| compound | symmetry | theory | result |
|---|---|---|---|
| MoNb | R-3m | GGA-PBEsol | unit cell volume (hexagonal axes, 6 atoms) 97.57 Å³ |
| CaWO4 | I41/a | r²SCAN | unit cell volume (Z = 4) 311.5 Å³; volume per atom 12.98 Å³ |
| Cr2MnO6 | Pnnm | r²SCAN | unit cell volume (18 atoms) 167.8 Å³ |
| Mo2SiO5 | R-3c | r²SCAN | unit cell volume (hexagonal axes) 1140 Å³; number of formula units Z 12 |
| Sn3In8NiMg4As16 | I-4m2 | r2SCAN+rVV10 | unit cell volume (64 atoms) 1729 Å³; volume per atom 27.02 Å³ |
| Mg5CuO6 | Pmma | r2SCAN+U | unit cell volume 224.2 Å³; number of atoms in the cell 24 |
| LiO | C2/m | PET-OMat-S+D3(BJ) (machine-learned potential) | unit cell volume (8 atoms) 69.32 Å³ |
| NiIr3La2 | R-3m | GGA-PBEsol | unit cell volume (hexagonal axes, 18 atoms) 321.1 Å³ |